Sc2Ta2Al3GaSi4 (C2, monoclinic) / PET-OMAD-S (machine-learned potential) / conventional cell volume 383.7 Å³ / number of atoms in the cell 24
Sc2GaAlO6 (Cm, monoclinic) / SevenNet-0+D3(BJ) (machine-learned potential) / conventional cell volume 221.0 Å³ / number of formula units Z 2 / volume per atom 11.05 Å³
KNaO (P4/nmm, tetragonal) / TPSS / conventional cell volume (6 atoms) 101.7 Å³ / volume per atom 16.95 Å³
SnSi9C2 (P3m1, trigonal) / rev-vdW-DF2 / conventional cell volume 228.3 Å³ / number of formula units Z 1
Sc3B5AsP7 (Pm, monoclinic) / PET-OMat-S (machine-learned potential) / conventional cell volume 251.3 Å³ / number of atoms in the cell 16 / volume per atom 15.71 Å³
Hf4NbMoC6 (C2/m, monoclinic) / r2SCAN+SOC / conventional cell volume 284.0 Å³ / number of formula units Z 2 / volume per atom 11.83 Å³
SrZn2Si2 (P-3m1, trigonal) / PBE / conventional cell volume (5 atoms) 111.4 Å³
Sr2HfS4 (I4/mmm, tetragonal) / LDA / conventional cell volume (14 atoms) 343.6 Å³